Simulation summary

Within HSE06, PdSnS2 [R-3m] is found to have a volume of the unit cell (hexagonal axes, 12 atoms) of 220.7 Å³. C11H11NOS2 [P-1] was studied in r2SCAN+rVV10, where its cell volume V equals 521.6 Å³ and its number of atoms in the cell equals 52.